DFT results

IrBr3 (space group C2/m) by r²SCAN+rVV10 -> unit cell volume (16 atoms) 418.7 Å³
RbZrS2 (space group R-3m) by r²SCAN+rVV10 -> unit cell volume (hexagonal axes, Z = 3) 280.7 Å³
A15 Zr3Sn by PBEsol -> unit cell volume (Z = 2) 172.4 Å³
SrHgMo2O8 (space group I-4) by r²SCAN+rVV10 -> unit cell volume (Z = 2) 325.4 Å³
Co2CuAg3Al4 (space group Amm2) by SevenNet-0 (machine-learned potential) -> unit cell volume 300.9 Å³, number of formula units Z 2, volume per atom 15.05 Å³
Nb2Co (space group I4/mcm) by r²SCAN -> unit cell volume 184.7 Å³, number of formula units Z 4
HfWN2 (space group C2/m) by PET-OMAD-S (machine-learned potential) -> unit cell volume (Z = 6) 259.8 Å³
Cd2AlBiO6 (space group R3) by HSE06 -> unit cell volume (hexagonal axes) 350.7 Å³, number of formula units Z 3, volume per atom 11.69 Å³